Calculated properties

According to r²SCAN, rhombohedral Th3NpN6 in R-3, rhombohedral has an average electron effective mass of 6.60 m_e.

According to r²SCAN+rVV10, C16H16N2O4 in P-1 has an average electron effective mass of 2.60 m_e.

According to r²SCAN+U, trigonal NiSnTeO6 in P-31c, trigonal has an average electron effective mass of 0.31 m_e.

At the r²SCAN+D3(BJ) level, monoclinic AgSbS16F6 in C2/c, monoclinic (at 1 GPa) (remark: doubtful: two programs disagree under rVV10) shows an average electron effective mass of 1.79 m_e.

According to r²SCAN, Dion–Jacobson layered perovskite CsBa2Nb3O10 has an average electron effective mass of 0.46 m_e.

At the r²SCAN+rVV10 level, monoclinic C3H6N6O in P21/c, monoclinic shows an average electron effective mass of 16.00 m_e.

According to HSE, ZnGeO3 ilmenite (+2.25% shear strain between [0001] and [1-100]) has an average electron effective mass of 0.27 m_e.

According to r²SCAN, åkermanite (Ca2MgSi2O7) has an average electron effective mass of 0.51 m_e.